Computed values

compound  symmetry  functional  result
CdInPS  R3m, #160  B3LYP  volume of the conventional unit cell (hexagonal axes) 321.1 Å³; number of atoms in the cell 12
CoPtAl₆  P6̄m2, #187  PET-OMat-S (machine-learned potential)  volume of the conventional unit cell (8 atoms) 122.7 Å³
BaAg₂Al₆  P4/mmm, #123  r2SCAN  volume of the conventional unit cell 184.5 Å³; number of atoms in the cell 9; volume per atom 20.50 Å³
Ti3Mn2Pd  P4/mmm  BLYP  volume of the conventional unit cell (Z = 1) 87.35 Å³
Hg₂B₂O₅  C2/c, #15  r²SCAN+rVV10  volume of the conventional unit cell (36 atoms) 506.9 Å³; volume per atom 14.08 Å³
Fr2RbScCl6  Fm-3m  r²SCAN+rVV10  volume of the conventional unit cell 1353 Å³; number of formula units Z 4
TlGeSe3  P31  r2SCAN  volume of the conventional unit cell 903.0 Å³; number of atoms in the cell 30; volume per atom 30.10 Å³
Ba₂Zn₂O₂SeTe  P3m1, #156  PBEsol  volume of the conventional unit cell (8 atoms) 189.4 Å³
ordered In₀.₈Al₀.₂P₀.₆Sb₀.₄  Imm2, #44  PBEsol  volume of the conventional unit cell 554.1 Å³; number of atoms in the cell 20
PbTiO₃  Amm2, #38  PET-OMAD-S (machine-learned potential)  volume of the conventional unit cell 123.6 Å³; number of formula units Z 2
NdHfSbO₆  P312, #149  r2SCAN  volume of the conventional unit cell (9 atoms) 126.4 Å³; volume per atom 14.04 Å³
Nb₆Ni₆C  Fd3̄m, #227  PBE  volume of the conventional unit cell (Z = 8) 1418 Å³
BCT-ZnO  -  r2SCAN  volume of the conventional unit cell 99.39 Å³; number of formula units Z 4; volume per atom 12.42 Å³
Nb2Ni3  P4/nmm  PBEsol  volume of the conventional unit cell (Z = 2) 133.0 Å³; volume per atom 13.30 Å³
Li₄AgBr₅  R3̄m, #166  PBE  volume of the conventional unit cell (hexagonal axes) 655.5 Å³; number of atoms in the cell 30
CaLaBiFeO₆  Pc, #7  r2SCAN  volume of the conventional unit cell 267.2 Å³; number of formula units Z 2; volume per atom 13.36 Å³
HfSn₂S₆  R3̄, #148  vdW-DF3-opt2  volume of the conventional unit cell (hexagonal axes, 27 atoms) 619.3 Å³; volume per atom 22.94 Å³
Y₅ScPt₃Pd₃  Imm2, #44  r2SCAN  volume of the conventional unit cell 495.7 Å³; number of atoms in the cell 24
ordered Cd₀.₈₇₅Zn₀.₁₂₅Se  P3m1, #156  PBEsol  volume of the conventional unit cell 440.1 Å³; number of atoms in the cell 16; volume per atom 27.51 Å³
Ta₁₂CoRh₃  Fm3̄, #202  PET-OMat-S (machine-learned potential)  volume of the conventional unit cell 1089 Å³; number of formula units Z 4; volume per atom 17.02 Å³
PrNiO3  R-3c  PBEsol  volume of the conventional unit cell (hexagonal axes) 319.0 Å³; number of atoms in the cell 30; volume per atom 10.63 Å³
PdAgAl₂  P4/mmm, #123  r2SCAN  volume of the conventional unit cell (4 atoms) 60.40 Å³
RuC₂  Pmmn, #59  PBE  volume of the conventional unit cell (Z = 2) 58.95 Å³
CaPt3S4  Pm-3n  r2SCAN  volume of the conventional unit cell 291.5 Å³; number of formula units Z 2